[HISS] Hf8Rh2AgAu in I4/mmm: cell volume V = 471.9 Å³, number of atoms in the cell = 24
[r2SCAN] InHf4Sn2N3 in R-3m: cell volume V (hexagonal axes) = 500.7 Å³, number of atoms in the cell = 30, volume per atom = 16.69 Å³
[PBE] Li8SiGeO8 in Amm2: cell volume V = 343.5 Å³, number of formula units Z = 2
[mBEEF] wurtzite HgSe in P63mc: cell volume V (4 atoms) = 118.6 Å³
[PBEsol] CaMgCd4 in F-43m: cell volume V (24 atoms) = 550.3 Å³
[r2SCAN] Li3CuCl4 in Pm-3m: cell volume V = 133.3 Å³, number of formula units Z = 1
[EAM (force field)] FePd6Ni2 in Fmmm: cell volume V (36 atoms) = 494.4 Å³
[r2SCAN] LuIn2 in Cmmm: cell volume V = 288.7 Å³, number of atoms in the cell = 12, volume per atom = 24.06 Å³
[r²SCAN+rVV10] HgAu2Se2 in C2/m: cell volume V (20 atoms) = 529.4 Å³, volume per atom = 26.47 Å³
[HISS] La4PtNiPd2 in Pmm2: cell volume V (8 atoms) = 202.0 Å³
[PBEsol] Pb2SnTiO6 in P4/mmm: cell volume V (10 atoms) = 128.0 Å³
[r2SCAN] Fe9Ga in R-3m: cell volume V (hexagonal axes, 30 atoms) = 354.9 Å³, volume per atom = 11.83 Å³